Simulation summary

Within r²SCAN, Mn4Ta3Ti (#123) is found to have an absorptive part of the interband relative permittivity at 0.5 eV of 20, an absorptive part of the interband relative permittivity at 0.75 eV of 12, an absorptive part of the interband relative permittivity at 1 eV of 13, an absorptive part of the interband relative permittivity at 1.25 eV of 14, an absorptive part of the interband relative permittivity at 1.5 eV of 22 and an absorptive part of the interband relative permittivity at 2 eV of 32.
Within LAK, Pd5V (#65) is found to have a total magnetic moment per atom of 0.25 μB per atom.
Sc4Ir3 (R-3m) was studied in r²SCAN, where its total magnetic moment per atom equals 0.00 μB per atom.
Cl5RbU (#15) was studied in r2SCAN+U, where its average volume of rubidium atoms by Bader partitioning equals 29.2 Å3, its average volume of uranium atoms by Bader partitioning equals 19.2 Å3 and its average volume of chlorine atoms by Bader partitioning equals 35.9 Å3.
Within rVV10, S2SnTe2Zr (#156) (-1.5% uniaxial deformation along [11-20]) (remark: without LO-TO splitting) is found to have a highest optical phonon frequency at Γ of 286 cm-1.
An As_Te center in F2Ra2Te (#139) (1 in every 5 substituted) was studied in PBEsol+SOC (remark: doubtful: differences from other cells or methods may come from unequal k-meshes, smearings or other settings), where its largest local spin magnetic moment μ_spin equals 0.260 Bohr magnetons.
GeS5Sc5 (#12) was studied in r²SCAN, where its real part ε1 of the complex permittivity for 633 nm light equals 6.0 and its imaginary part of the dielectric function at 633 nm equals 7.2.
Ir2NiPt (#25) was studied in r²SCAN, where its density of states at the Fermi level equals 1.16 per eV per atom.
NiRuSb2Ti2 (#122) was studied in r²SCAN (remark: signs depend on the cell's orientation), where its frequency-doubling coefficient d14 equals -14.4 pm/V.
Al3SiY4 (#44) was studied in r²SCAN, where its ρ × λ (worst axis) equals 319 ×10⁻¹⁶ Ω m².
Ba2HfSe4 (#139) was studied in r2SCAN+rVV10, where its band gap pressure coefficient equals -27.6 meV/GPa, its calculated band-gap deformation potential dE_g/d ln V equals 1.51 eV, its calculated logarithmic volume derivative of the minimum direct bandgap equals 2.57 eV and its modulus of hydrostatic compression equals 54.5 GPa.
Within r2SCAN+rVV10, the ZnSnSb2(110) (I-42d)/InGaSb2(100) (P-4m2) [zincblende (110)] interface is found to have an ideal work of adhesion of 1.26 J/m2, a shortest interatomic distance across the interface of 2.61 Å and an interfacial dipole of 0.03 eV.
Within r²SCAN, Tl2AgAlF6 (Fm-3m) is found to have a principal EFG component Vzz at the Tl site of 0.00 ×10²¹ V/m², a principal EFG component Vzz at the Ag site of 0.00 ×10²¹ V/m², a principal EFG component Vzz at the Al site of 0.00 ×10²¹ V/m², a principal EFG component Vzz at the F site of 7.31 ×10²¹ V/m² and an asymmetry parameter of the electric field gradient at F of 0.00.
Within r²SCAN, TlLu2F7 (Cmmm) is found to have a number of 6s electrons per thallium atom in filled states of 1.9, a barycentre of the filled part of the Tl 6s band referenced to the valence band edge Ev of -1.30 eV, a number of 6p electrons per thallium atom in filled states of 0.3, a barycentre of the filled part of the Tl 6p band referenced to the valence band edge Ev of -2.57 eV, a number of 5d electrons per lutetium atom in filled states of 1.0 and a barycentre of the filled part of the Lu 5d band referenced to the valence band edge Ev of -3.17 eV.
NdI2Br (C2/m) was studied in r2SCAN+rVV10, where its effective mass of holes at an angle of 2° to [101] equals 0.62 mₑ, its hole effective mass along the b axis equals 2.7 mₑ and its effective mass of holes at an angle of 5° to [10−1] equals 2.8 mₑ.
Within r²SCAN, FeAlSi2 (Cmcm) is found to have a Fe–Al nearest-neighbor distance of 2.35 Å and a Fe–Si nearest-neighbor distance of 2.35 Å.
Within r2SCAN+rVV10, Ba2GaPSi (#11) is found to have a principal EFG component Vzz at the P site of -4.90 ×10²¹ V/m² and an asymmetry parameter of the electric field gradient at P of 0.84.
LaNiO4 (P-1) was studied in GGA-PBEsol (remark: without LO-TO splitting), where its highest optical phonon frequency at Γ equals 896 cm-1.
Within r2SCAN+U, CrO12P3SnSr (#148) is found to have an E above hull of 3 meV/atom, a crystallographic density Dx of 3.91 g cm⁻³ and a ΔHf (incl. SOC) of -2.605 eV per atom.
Nd2S5Th (#62) was studied in r²SCAN, where its electron effective mass equals 0.70 mₑ.
Within r²SCAN, the ordered Mg0.75Zn0.25O(01-12) surface (#166) (terminated by half a layer of O, with half a layer of Mg, half a layer of O and MgZn beneath, from the bulk band edges) is found to have a valence band maximum below the vacuum level of 7.24 eV.
Within r2SCAN+rVV10, ClFRb (#139) is found to have a calculated band gap of 3.34 eV.
An O_P center in BaP4Te2 (#62) (crystallographic site 4c, frac. coords. [0.1, 0.25, 0.67]) was studied in r2SCAN+rVV10 with HSE06 band edges (remark: further charges may be stable), where its zero-phonon line for electron capture in charge state +1 equals 0.91 eV, its reorganization energy for electron capture by the q = +1 defect equals 0.46 eV, its average phonon energy for electron capture in charge state +1 equals 22 meV, its lower bound on the Huang–Rhys factor S for electron capture in charge state +1 equals 21.2, its classical ΔEb for nonradiative electron capture at charge +1 equals 0.12 eV and its luminescence peak if a centre of charge +1 captures an electron radiatively equals 0.46 eV.
Within GGA-PBEsol, As2Ba4S (#227) (fixed Ba4P2S cell) is found to have a GH of 3.48 GPa, an aggregate Young's modulus Y (VRH) of 10.09 GPa, a C11 of 35.53 GPa, a C12 of 33.84 GPa and a C44 of 7.99 GPa.